PET-MAD-S 1.6 (machine-learned potential) run on Al₂BiGa₃P₄ (R3m, rhombohedral) finished: ΔEf = -0.4 eV/atom
r2SCAN+rVV10 run on Ce2PbAt2 (P-3m1) finished: Vzz(Pb) = -0.40 ×10²¹ V/m², ηQ(Pb) = 0.37, Vzz(At) = -0.74 ×10²¹ V/m², ηQ(At) = 0.03
r2SCAN+rVV10 shifted to the HSE06 gap run on CrNa₂SbTe₄ (P2/m, monoclinic) finished: refractive index at 589 nm nearly normal to the ab plane = 3.71, refractive index at 589 nm in a direction 4° from the a axis = 5.17, refractive index n along [010] at λ = 589 nm = 5.10
r2SCAN meta-GGA run on CrDy₄Ga₁₂ (Im3̄m, cubic) finished: averaged Dy self-IFC = 122 N/m, averaged Cr self-IFC = 133 N/m, averaged Ga self-IFC = 82 N/m
HSE06 hybrid DFT run on glassy Al₄₀O₆₀, Co replacing Al, site-averaged (remark: this method failed its lab check; a learned potential made the glass; only 2 of 6 sites gave a value) finished: effective correlation energy U for charge state 0 = 1.84 eV
r2SCAN + SOC run on CdH₁₀N₄O₈S₂ (P1̄, triclinic), holes finished: S at carrier concentration 1e+18 cm⁻³ and T = 300 K = 676 μV/K, S at carrier concentration 1e+19 cm⁻³ and T = 300 K = 478 μV/K, S at carrier concentration 1e+20 cm⁻³ and T = 300 K = 283 μV/K, S at carrier concentration 1e+21 cm⁻³ and T = 300 K = 117 μV/K
r2SCAN meta-GGA run on Mg₂Rh₅Si₂Sn (P4/mbm, tetragonal) finished: mean net atomic charge of Mg from Bader analysis = 1.65 e, mean net atomic charge of Rh from Bader analysis = -1.09 e, mean net atomic charge of Sn from Bader analysis = 0.54 e, mean net atomic charge of Si from Bader analysis = 0.81 e
r2SCAN with independent particles and HSE06's gap, where absorption reaches 1 per μm run on chalcopyrite BeP₂Sn (remark: by direct transitions alone, 0.98 eV above the indirect gap) finished: optical absorption edge taken at α = 1 μm⁻¹ = 2.61 eV
HSE06 + SOC run on In0.1875Al0.625Ga0.1875N/Al0.625Ga0.375N on Al0.625Ga0.375N(10−10) (remark: this method failed a lab check: barrier for holes) finished: valence band offset Ev(In₀.₁₈₇₅Al₀.₆₂₅Ga₀.₁₈₇₅N) − Ev(Al₀.₆₂₅Ga₀.₃₇₅N) = 0.243 eV
r2SCAN+U run on CoMgO₈P₂Sr (P1̄, triclinic) finished: mean Bader basin volume V_Bader of Sr = 17.0 Å^3, mean Bader basin volume V_Bader of Mg = 5.0 Å^3, mean Bader basin volume V_Bader of Co = 9.2 Å^3, mean Bader basin volume V_Bader of P = 2.8 Å^3, mean Bader basin volume V_Bader of O = 14.6 Å^3
r2SCAN meta-GGA run on O₄TeZn (Pnc2, orthorhombic) (remark: signs depend on the cell's orientation) finished: SHG coefficient d32 = 6.28 pm/V, SHG coefficient d31 = 6.13 pm/V, SHG coefficient d33 = -0.28 pm/V
r2SCAN+rVV10 run on Zr3Sn2S8 (C2/m) finished: cell volume per atom = 24 Å³ per atom
HSE06@PBE run on AuCl₄K (P2₁/c, monoclinic), under uniaxial strain of +2.4% in the [010] direction, other dimensions fixed finished: calculated Eg (direct) = 2.804 eV
r2SCAN+U+rVV10 run on K2CoBr5 (I4mm) finished: E above hull = 96 meV atom⁻¹, theoretical density = 3.52 g/cm³
r2SCAN0 run on Al₄AsNP₂ (Pmm2, orthorhombic), In replacing Al (site 2 of 4), 1 of 16 replaced finished: calculated widest band gap in the vicinity of the Fermi level = 2.332 eV, calculated HOMO-LUMO energy gap ΔEHL = 2.332 eV
r2SCAN meta-GGA run on Nb₂V₂W (Cmcm, orthorhombic) finished: cell volume per atom = 16 Å³ per atom
r2SCAN meta-GGA run on CeK₄O₁₂Pu₃ (P1̄, triclinic) finished: CBM effective mass = 20.00 m_e
r2SCAN meta-GGA run on Tb3Cu4Si4 (Immm) finished: ρ(300 K) = 21 μΩ·cm
r2SCAN meta-GGA run on B₄CaCo₄La (P4/mmm, tetragonal) finished: mean imaginary dielectric constant ε₂ due to interband transitions at wavelengths of 800 to 2500 nm = 21
r2SCAN meta-GGA run on Ag2Zn5 (R-3m) finished: imaginary part of the interband dielectric function at 0.5 eV = 15, imaginary part of the interband dielectric function at 0.75 eV = 20, imaginary part of the interband dielectric function at 1 eV = 28, imaginary part of the interband dielectric function at 1.25 eV = 38, imaginary part of the interband dielectric function at 1.5 eV = 36, imaginary part of the interband dielectric function at 2 eV = 22
r2SCAN meta-GGA run on crystalline Zr3AlN4 on amorphous HfO2 with 2 O/nm² between them (remark: a learned potential made the glass) finished: workfunction of the detached gate metal = 4.605 eV, unrelaxed interfacial separation energy per unit area = 4.368 J/m2
r2SCAN+rVV10 run on C₇H₈O₂Te (P1̄, triclinic), +1.5% axial strain in the [010] direction finished: cell volume per atom = 11 Å³ per atom
r2SCAN+rVV10 with HSE06 band edges run on F-43m GaSb(100) on P63cm YInO3(10-10) finished: valence band offset Ev(GaSb) − Ev(YInO₃) = 3.35 eV, conduction band offset Ec(GaSb) − Ec(YInO₃) = 0.39 eV
G0W0+BSE run on O₃S (P2₁/c, monoclinic), ε_biax = +2% in the (010) plane finished: EB of the lowest-lying direct exciton = 2.404 eV, E_opt (first bright exciton) = 7.861 eV, n at 589 nm including e–h interaction = 1.580
HSE06 hybrid DFT run on CdGaZr₄ (I422, tetragonal), -2% axial strain in the [110] direction finished: calculated Eg = 0.0 eV
r2SCAN meta-GGA run on AlBaGe (P6̄m2, hexagonal) finished: Vzz(Ba) = -0.34 ×10²¹ V/m², ηQ(Ba) = 0.00, absolute value of the nuclear quadrupole coupling constant of barium = 1.92 MHz, highest Ba NQR frequency = 0.959 MHz, Vzz(Al) = -0.10 ×10²¹ V/m², ηQ(Al) = 0.00
SCAN run on LiNOTi (P6̄m2, hexagonal) finished: directionally averaged hole effective mass (harmonic mean) = 1.136 m_e
HSE06+BSE run on Ca₃Nb₂O₈ (C2/m, monoclinic) finished: EB of the lowest-lying direct exciton = 1.367 eV, E_opt (first bright exciton) = 4.848 eV, n at 589 nm including e–h interaction = 1.935
HSE06 hybrid DFT run on CsCuPaTe₃ (Cmcm, orthorhombic) finished: calculated Eg = 1.7 eV
r2SCAN+rVV10 with HSE06 band edges run on film of Cu(100) [Fm3̄m] on AgTcO₄(001) [I4₁/a] (remark: this method failed a lab check: a barrier's change between two metals on one substrate) finished: n-SBH = 0.194 eV, p-SBH = 2.32 eV
r2SCAN meta-GGA run on topaz-type Al₂F₂GeO₄, (100) facet, terminated by 2 O, with O beneath, from the bulk band edges finished: conduction band minimum below the vacuum level = 4.4 eV
r2SCAN+rVV10 run on Y6Se3S2 (R-3m) finished: cell volume per atom = 24 Å³ per atom